r2SCAN with HSE06 band edges gives a missing As atom in LaYZn2As2O2 (space group P4mm) (site 1a at 0 0 0.46) a zero-phonon line for hole capture in charge state 0 of 1.10 eV, a structural relaxation energy after a defect of charge 0 captures a hole of 0.31 eV, a mean energy of the phonons coupled to hole capture by a centre of charge 0 of 19 meV, a lower-bound Huang-Rhys factor for capture of a hole by the defect with charge 0 of 15.7, a classical hole capture barrier (q = 0) of 0.52 eV and an emission peak energy for radiative hole capture in charge state 0 of 0.80 eV. r2SCAN with HSE06 band edges gives S on the Zn site (S$_{Zn}$) in ZnP$_{2}$S$_{6}$ (space group C2/c, monoclinic) (remark: further charges may be stable) a zero-phonon line for hole capture in charge state -1 of 1.84 eV, a structural relaxation energy after a defect of charge -1 captures a hole of 0.94 eV, an emission peak energy for radiative hole capture in charge state -1 of 0.91 eV and an emission FWHM at 300 K for hole capture in charge state -1 of 0.54 eV. r2SCAN+rVV10 with HSE06 band edges gives the Sb self-interstitial (Sb$_{i}$) in Sb$_{2}$TeSe$_{2}$ (space group R3m, rhombohedral) (remark: further charges may be stable) a zero-phonon line for hole capture in charge state +1 of 0.38 eV, a structural relaxation energy after a defect of charge +1 captures a hole of 0.22 eV, a mean energy of the phonons coupled to hole capture by a centre of charge +1 of 12 meV, a lower-bound Huang-Rhys factor for capture of a hole by the defect with charge +1 of 18.2 and a classical hole capture barrier (q = +1) of 0.03 eV.